Simulation summary

Within vdW-DF-cx, Bi₂SnTe₄ (bismuth tin telluride) (space group R-3m) is found to have a cell volume (hexagonal axes, 21 atoms) of 697.6 Å³ and a volume per atom of 33.22 Å³.

Within r2SCAN+rVV10, AuSb₁₅Si₁₆Te₄₈ (space group P1) is found to have a cell volume V of 2575 Å³, a number of atoms in the cell of 80 and a volume per atom of 32.19 Å³.

Within DFT (PBE), TiAl intermetallic (space group P4/nmm) is found to have a unit cell volume (Z = 2) of 66.19 Å³.

Within r2SCAN meta-GGA, MgRuSn₄ intermetallic (space group I4/mcm) is found to have a cell volume of 519.4 Å³ and a number of formula units Z of 4.